According to r2SCAN+rVV10, Mg₂CoSe₃ in #36 has a unit cell volume of 588.2 Å³ and a number of formula units Z of 4.

According to DFT-LDA, germanium in #139 has a conventional cell volume (2 atoms) of 35.73 Å³.